{"formula": "amorphous Se-Sb-As (31 at.% Sb and 19 at.% As, balance Se)", "xc": "r2SCAN+rVV10", "remark": "a learned potential made the glass; this method failed its lab check; its conductivities tend to be low", "κ_AF at 300 K [W m⁻¹ K⁻¹]": 0.159, "thermal diffusivity at 300 K [mm²/s]": 0.120}
{"formula": "amorphous Zr58Ti30Si12 oxide", "xc": "r2SCAN+rVV10", "remark": "a learned potential made the glass; this method failed its lab check; its conductivities tend to be low", "κ_AF at 300 K [W m⁻¹ K⁻¹]": 1.01, "thermal diffusivity at 300 K [mm²/s]": 0.404}
{"formula": "amorphous IGTO (Ga:Sn:In = 40:33:27)", "xc": "r2SCAN+rVV10", "remark": "a learned potential made the glass; this method failed its lab check; its conductivities tend to be low", "κ_AF at 300 K [W m⁻¹ K⁻¹]": 0.835, "thermal diffusivity at 300 K [mm²/s]": 0.333}
{"formula": "amorphous HfAlON (33.7 at.% Hf, 4.6 at.% Al, 36.4 at.% O and 25.3 at.% N)", "xc": "r2SCAN+rVV10", "remark": "a learned potential made the glass; this method failed its lab check; its conductivities tend to be low", "κ_AF at 300 K [W m⁻¹ K⁻¹]": 0.803, "thermal diffusivity at 300 K [mm²/s]": 0.325}
{"formula": "amorphous Se-As-Ge (11 at.% As and 11 at.% Ge, balance Se)", "xc": "r2SCAN+rVV10", "remark": "a learned potential made the glass; this method failed its lab check; its conductivities tend to be low", "κ_AF at 300 K [W m⁻¹ K⁻¹]": 0.131, "thermal diffusivity at 300 K [mm²/s]": 0.102}
{"formula": "amorphous lanthanum hafnium tantalum oxide (Hf/(La+Hf+Ta) = 0.34, Ta/(La+Hf+Ta) = 0.05)", "xc": "r2SCAN+rVV10", "remark": "a learned potential made the glass; this method failed its lab check; its conductivities tend to be low", "κ_AF at 300 K [W m⁻¹ K⁻¹]": 0.766, "thermal diffusivity at 300 K [mm²/s]": 0.335}
{"formula": "amorphous Si60Mg40 oxide", "xc": "r2SCAN+rVV10", "remark": "a learned potential made the glass; this method failed its lab check; its conductivities tend to be low", "κ_AF at 300 K [W m⁻¹ K⁻¹]": 1.02, "thermal diffusivity at 300 K [mm²/s]": 0.487}
{"formula": "amorphous YSiON (36 at.% Y, 7.4 at.% Si, 32.3 at.% O and 24.3 at.% N)", "xc": "r2SCAN+rVV10", "remark": "a learned potential made the glass; this method failed its lab check; its conductivities tend to be low", "κ_AF at 300 K [W m⁻¹ K⁻¹]": 0.855, "thermal diffusivity at 300 K [mm²/s]": 0.391}
{"formula": "amorphous Sn62In38 oxide", "xc": "r2SCAN+rVV10", "remark": "a learned potential made the glass; this method failed its lab check; its conductivities tend to be low", "κ_AF at 300 K [W m⁻¹ K⁻¹]": 0.814, "thermal diffusivity at 300 K [mm²/s]": 0.329}
{"formula": "amorphous indium tin germanium zirconium oxide (Sn/(In+Sn+Ge+Zr) = 0.27, Ge/(In+Sn+Ge+Zr) = 0.18, Zr/(In+Sn+Ge+Zr) = 0.13)", "xc": "r2SCAN+rVV10", "remark": "a learned potential made the glass; this method failed its lab check; its conductivities tend to be low", "κ_AF at 300 K [W m⁻¹ K⁻¹]": 0.779, "thermal diffusivity at 300 K [mm²/s]": 0.321}
{"formula": "amorphous ZrHfON (23.5 at.% Zr, 15 at.% Hf, 30.8 at.% O and 30.8 at.% N)", "xc": "r2SCAN+rVV10", "remark": "a learned potential made the glass; this method failed its lab check; its conductivities tend to be low", "κ_AF at 300 K [W m⁻¹ K⁻¹]": 0.877, "thermal diffusivity at 300 K [mm²/s]": 0.366}
{"formula": "amorphous Te-Si-Se (12 at.% Si and 6 at.% Se, balance Te)", "xc": "r2SCAN+rVV10", "remark": "a learned potential made the glass; this method failed its lab check; its conductivities tend to be low", "κ_AF at 300 K [W m⁻¹ K⁻¹]": 0.121, "thermal diffusivity at 300 K [mm²/s]": 0.110}